Calculated properties

HgBa2MnO4 (space group P4/mmm, No. 123) / GGA-PBEsol / volume of the conventional unit cell (8 atoms): 144.2 Å³ / volume per atom: 18.02 Å³
Ba3CaS4 (space group Pm-3m) / SevenNet-l3i5 (machine-learned potential) / unit cell volume: 253.0 Å³ / number of atoms in the cell: 8